{"formula": "silver cadmium oxide Ag₂CdO₄", "sg": "I4₁/a", "case": "silver-site vacancy, atomic chemical potentials pinned by the products of host decomposition", "xc": "r2SCAN with HSE06 band edges", "defect formation energy E^f for a mid-gap Fermi level [eV]": 2.44}
{"formula": "CdInSbTe", "sg": "R3m", "case": "carbon at the antimony position, defect formation energy minimized over growth conditions", "xc": "r2SCAN+rVV10 with HSE06 band edges", "defect formation energy E^f for a mid-gap Fermi level [eV]": 2.97}
{"formula": "CdMoTeO6", "sg": "P-421m", "case": "F on O's site, site 4e at 0.18 0.68 0.43, in the growth that favours it most", "xc": "r2SCAN+rVV10 with HSE06 band edges", "remark": "further charges may be stable", "defect formation energy E^f for a mid-gap Fermi level [eV]": 0.09}
{"formula": "Nd(IO₃)₃", "sg": "P2₁/c", "case": "sulfur at the oxygen position, Wyckoff 4e, x = 0.33, y = 0.59, z = 0.88, equilibrated with the competing phases the compound would decompose into", "xc": "r2SCAN with HSE06 band edges", "remark": "further charges may be stable", "defect formation energy E^f for a mid-gap Fermi level [eV]": 8.52}
{"formula": "anatase TiO₂", "sg": "I4₁/amd", "case": "interstitial nitrogen atom, defect formation energy minimized over growth conditions", "xc": "r2SCAN with HSE06 band edges", "defect formation energy E^f for a mid-gap Fermi level [eV]": 4.05}
{"formula": "AgCuGa₂Te₂Se₂", "sg": "C2", "case": "strontium at the silver position, defect formation energy minimized over growth conditions", "xc": "r2SCAN+rVV10 with HSE06 band edges", "defect formation energy E^f for a mid-gap Fermi level [eV]": 1.80}
{"formula": "BS₂", "sg": "P2₁/c", "case": "arsenic at the sulfur position, Wyck. 4e, frac. coords 0.39 0.74 0.78, defect's lowest-energy growth limit", "xc": "r2SCAN+rVV10 with HSE06 band edges", "defect formation energy E^f for a mid-gap Fermi level [eV]": 1.22}
{"formula": "fergusonite YNbO₄", "case": "oxygen-site vacancy, Wyckoff site 8f, x = 0.25, y = 0.47, z = 0.2, optimal growth conditions for forming this defect", "xc": "r2SCAN with HSE06 band edges", "remark": "further charges may be stable", "defect formation energy E^f for a mid-gap Fermi level [eV]": -0.24}
{"formula": "ordered Hf₀.₅Ti₀.₅O₂", "sg": "P1̄", "case": "oxygen interstitial, defect formation energy minimized over growth conditions", "xc": "r2SCAN with HSE06 band edges", "defect formation energy E^f for a mid-gap Fermi level [eV]": 2.29}
{"formula": "Sc3In3ZrSe8", "sg": "R-3m", "case": "Sc on In's site, in the growth that favours it most", "xc": "r2SCAN+rVV10 with HSE06 band edges", "remark": "further charges may be stable", "defect formation energy E^f for a mid-gap Fermi level [eV]": 2.15}
{"formula": "K2ThSeS2", "sg": "C2/m", "case": "Th on K's site, site 2d at 0 0.5 0.5, in the growth that favours it most", "xc": "r2SCAN+rVV10 with HSE06 band edges", "defect formation energy E^f for a mid-gap Fermi level [eV]": -1.27}
{"formula": "1T-HfSe₂", "case": "nitrogen at the selenium position, defect formation energy minimized over growth conditions", "xc": "r2SCAN+rVV10 with HSE06 band edges", "defect formation energy E^f for a mid-gap Fermi level [eV]": 0.63}
{"formula": "stannite-type Cu₂CdSnTe₄", "case": "lithium at the cadmium position, defect formation energy minimized over growth conditions", "xc": "r2SCAN+rVV10 with HSE06 band edges", "defect formation energy E^f for a mid-gap Fermi level [eV]": 0.10}
{"formula": "AgInP₂Se₆", "sg": "P3̄1c", "case": "sulfur at the selenium position, defect formation energy minimized over growth conditions", "xc": "r2SCAN+rVV10 with HSE06 band edges", "defect formation energy E^f for a mid-gap Fermi level [eV]": 0.04}
{"formula": "Cu2ScInO4", "sg": "P-3m1", "case": "Ho on In's site, in the growth that favours it most", "xc": "r2SCAN with HSE06 band edges", "defect formation energy E^f for a mid-gap Fermi level [eV]": 0.47}
{"formula": "barium scandium telluride BaSc₂Te₄", "sg": "Pnma", "case": "tellurium-site vacancy, 4c site (0.38, 0.25, 0.53), most favorable growth conditions for this defect", "xc": "r2SCAN+rVV10 with HSE06 band edges", "remark": "further charges may be stable", "defect formation energy E^f for a mid-gap Fermi level [eV]": 1.07}
{"formula": "stannite CuZn₂InSe₄", "case": "tin at the indium position, defect formation energy minimized over growth conditions", "xc": "r2SCAN with HSE06 band edges", "defect formation energy E^f for a mid-gap Fermi level [eV]": 0.35}
{"formula": "HgCdO2", "sg": "R-3m", "case": "Er on Hg's site, in equilibrium with the phases into which the crystal would decompose", "xc": "r2SCAN with HSE06 band edges", "defect formation energy E^f for a mid-gap Fermi level [eV]": 4.08}
{"formula": "CaAl2Si2-type BaCd₂As₂", "case": "indium at the cadmium position, defect formation energy minimized over growth conditions", "xc": "r2SCAN+rVV10 with HSE06 band edges", "defect formation energy E^f for a mid-gap Fermi level [eV]": 0.17}
{"formula": "ordered AgAlTe₁.₅Se₀.₅", "sg": "C2", "case": "fluorine at the selenium position, defect formation energy minimized over growth conditions", "xc": "r2SCAN+rVV10 with HSE06 band edges", "defect formation energy E^f for a mid-gap Fermi level [eV]": 2.16}
{"formula": "calcium aluminum telluride CaAl₂Te₄", "sg": "P4/nbm", "case": "tellurium-site vacancy, defect formation energy minimized over growth conditions", "xc": "r2SCAN+rVV10 with HSE06 band edges", "defect formation energy E^f for a mid-gap Fermi level [eV]": 2.02}
{"formula": "rhombohedral LaOF", "case": "interstitial hydrogen atom, defect formation energy minimized over growth conditions", "xc": "r2SCAN with HSE06 band edges", "defect formation energy E^f for a mid-gap Fermi level [eV]": 1.26}
{"formula": "SrCF", "sg": "C2/m", "case": "sulfur at the fluorine position, defect formation energy minimized over growth conditions", "xc": "r2SCAN with HSE06 band edges", "defect formation energy E^f for a mid-gap Fermi level [eV]": 3.39}
{"formula": "orthorhombic Ca₂Ge", "case": "yttrium at the calcium position, 4c site (0.15, 0.25, 0.58), most favorable growth conditions for this defect", "xc": "r2SCAN with HSE06 band edges", "defect formation energy E^f for a mid-gap Fermi level [eV]": 0.02}
{"formula": "BaW₂TeO₉", "sg": "P2₁", "case": "fluorine at the oxygen position, under growth conditions most conducive to the defect, on the 2a site at (0.01, 0.14, 0.7)", "xc": "r2SCAN with HSE06 band edges", "defect formation energy E^f for a mid-gap Fermi level [eV]": 0.24}
{"formula": "magnesium beryllium oxide MgBeO₂", "sg": "Pna2₁", "case": "aluminum at the beryllium position, defect formation energy minimized over growth conditions", "xc": "r2SCAN with HSE06 band edges", "remark": "further charges may be stable", "defect formation energy E^f for a mid-gap Fermi level [eV]": -1.13}
{"formula": "zinc beryllium selenide ZnBe₃Se₄", "sg": "P4̄3m", "case": "lithium at the beryllium position, defect formation energy minimized over growth conditions", "xc": "r2SCAN with HSE06 band edges", "defect formation energy E^f for a mid-gap Fermi level [eV]": -0.34}
{"formula": "CdSnSbP", "sg": "Cc", "case": "phosphorus-site vacancy, defect formation energy minimized over growth conditions", "xc": "r2SCAN+rVV10 with HSE06 band edges", "remark": "further charges may be stable", "defect formation energy E^f for a mid-gap Fermi level [eV]": 1.19}
{"formula": "Al₃O₃N", "sg": "R3̄m", "case": "nitrogen on the aluminum site, 6c site (0, 0, 0.37), most favorable growth conditions for this defect", "xc": "r2SCAN with HSE06 band edges", "remark": "further charges may be stable", "defect formation energy E^f for a mid-gap Fermi level [eV]": 7.05}
{"formula": "barium titanium antimonide Ba₄TiSb₄", "sg": "P4₂/nmc", "case": "barium interstitial, defect formation energy minimized over growth conditions", "xc": "r2SCAN+rVV10 with HSE06 band edges", "remark": "further charges may be stable", "defect formation energy E^f for a mid-gap Fermi level [eV]": 2.85}
{"formula": "1T-HfS2", "sg": "P-3m1", "case": "O on S's site, in the growth that favours it most", "xc": "r2SCAN+rVV10 with HSE06 band edges", "defect formation energy E^f for a mid-gap Fermi level [eV]": 0.56}
{"formula": "2H-MoS2", "sg": "P63/mmc", "case": "Sc on Mo's site, in the growth that favours it most", "xc": "r2SCAN+rVV10 with HSE06 band edges", "remark": "further charges may be stable", "defect formation energy E^f for a mid-gap Fermi level [eV]": 2.23}